Computed values

Ta2Ru in I4/mcm; DFT (LDA); volume of the unit cell (12 atoms): 199.0 Å³; volume per atom: 16.58 Å³
K2SmPuTe4 in P2/m; r2SCAN+rVV10; volume of the conventional unit cell: 290.5 Å³; number of formula units Z: 1; volume per atom: 36.31 Å³
LaLuF6 in P2/m; DFT-PBEsol (remark: doubtful); unit cell volume (8 atoms): 124.8 Å³; volume per atom: 15.60 Å³
VBe8Sn7As16 in I-4; DFT (r2SCAN); volume of the unit cell: 1404 Å³; number of formula units Z: 2